r²SCAN predicts that CaCl2 (Pbcn) (remark: doubtful: two programs disagree under PBEsol) has a direction-averaged CLTE at 300 K of 12.95 ppm/K. Experimentally, CaCl2 (Pnnm) has a linear thermal expansion coefficient of 22.3 10⁻⁶/K (300 to 463 K). r²SCAN gives tetragonal Zr2N2O (I4/mmm) (remark: doubtful: two programs disagree under PBEsol) a direction-averaged CLTE at 300 K of 0.738 ppm/K.